First-principles data

Compound & Symmetry & System & Method & max. atomic spin moment m_s [Bohr magnetons] \\
\hline
MnO6Pd2 & P-31m & ultrathin sheet, 2 layers & r2SCAN & 2.874 \\
KO8S2V & C2/m & - & mBEEF & 1.927 \\